Calculated properties

With r2SCAN + spin-orbit coupling, we obtain for C₆H₁₅CdN₉O₃ [Cc, No. 9] a r2SCAN+SOC band gap of 4.70 eV. Calculations on BaScZn₂ [P4/mmm, No. 123] with r²SCAN yield an abs(CQ) for Sc of 18.9 MHz, a highest zero-field quadrupole resonance frequency of the Sc nuclei of 4.06 MHz, a main component Vzz of the EFG tensor at Zn of -2.28 ×10²¹ V/m², an electric field gradient asymmetry η at the zinc nucleus of 0.00, an abs(CQ) for Zn of 6.73 MHz and a highest zero-field quadrupole resonance frequency of the Zn nuclei of 2.02 MHz. Calculations on Y₇Pd₂S₂ [Imm2, No. 44] with r²SCAN yield a bulk resistivity times mean free path along the axis where the product is largest of 91.1 ×10⁻¹⁶ Ω m² and a degree of spin polarization of the current of 14 %. With r²SCAN, we obtain for BaNd2Mo4O16 [C2/c] a main component Vzz of the EFG tensor at Ba of -14.6 ×10²¹ V/m², an electric field gradient asymmetry η at the barium nucleus of 0.45, an abs(CQ) for Ba of 83.3 MHz and a highest zero-field quadrupole resonance frequency of the Ba nuclei of 43.0 MHz. With r2SCAN+rVV10, we obtain for CsCdAsBr₆ [P312, No. 149] an energy above the convex hull of 82 meV/atom, a cohesive energy (E_coh) of 2.54 eV/atom and a volumetric mass density of 3.90 g cm⁻³. With r²SCAN, we obtain for SrTiNi₂ [P4/mmm, No. 123] a λ at the reflectance dip of 460 nm and a reflectance at the dip minimum of 40 %. Calculations on Fr₄Pa₃Si₄O₁₇ [C2/m, No. 12] with r²SCAN yield a density of states at the Fermi level with spin-orbit coupling of 0.38 per eV per atom. With r2SCAN+rVV10, we obtain for MoO₂Cl(2 0 1) surface [Cm, No. 8] a surface energy σ of 0.19 J m⁻². Calculations on RbCuZrTe₂S [Cmcm, No. 63] with r2SCAN+rVV10 yield an electronic DOS at the Fermi energy of 0.026 per eV per atom. With r2SCAN with HSE06 band edges, we obtain for a NbZn₃/Ga₂AsP(001) Schottky junction (remark: this method failed its lab check) a barrier height ΦBn of 1.07 eV and a barrier height ΦBp of 0.74 eV. Calculations on LaAlF₆ [Fm-3m, No. 225] (-2% uniaxial deformation along [110]) with DD-RSH-CAM yield a calculated minimum direct band gap of 14.07 eV. Calculations on Li₃Cr₃SiO₈ [R-3m, No. 166] with r2SCAN+U yield a basal-plane hole effective mass of 4.1 mₑ and an effective hole mass along the crystallographic c axis of 8.5 mₑ.